Formula; Symmetry; Method; Result
Lu₃O₇Ru; Amm2, #38; r²SCAN; "average second-order on-site IFC of Lu atoms 208 N/m; average second-order on-site IFC of Ru atoms 601 N/m; average second-order on-site IFC of O atoms 201 N/m"
Pt₂ReTa₄; P2₁/m, #11; r²SCAN; bulk modulus 257 GPa